Computed values

Task: estimate the r2SCAN+rVV10 result for KBa<sub>6</sub>MgBi<sub>3</sub>Te<sub>3</sub> (R3).
Answer: cell volume V (hexagonal axes) 1734 Å³ and number of formula units Z 3

Task: estimate the r2SCAN result for La<sub>2</sub>RuP (Amm2).
Answer: cell volume V 192.2 Å³ and number of atoms in the cell 8

Q: What does optB88-vdW give for YRuZn<sub>2</sub> (I4/mmm)?
A: The cell volume V is 137.7 Å³, the number of formula units Z is 2 and the volume per atom is 17.21 Å³.

Task: estimate the PBE result for Li<sub>2</sub>LaIn (Fm-3m).
Answer: cell volume V 362.2 Å³ and number of formula units Z 4

Q: What does PET-MAD-S 1.6 (machine-learned potential) give for Ti2NbB4 (Immm)?
A: The cell volume V is 139.5 Å³, the number of atoms in the cell is 14 and the volume per atom is 9.966 Å³.

Q: What does PBEsol give for SrMoF<sub>6</sub> (R-3)?
A: The cell volume V (hexagonal axes) is 492.7 Å³ and the number of atoms in the cell is 24.

Task: estimate the r2SCAN result for MgNi2Ge2 (I4/mmm).
Answer: cell volume V (Z = 2) 150.9 Å³

Task: estimate the MACE-MPA-0 (machine-learned potential) result for D022 VAl3 (I4/mmm).
Answer: cell volume V 113.8 Å³ and number of atoms in the cell 8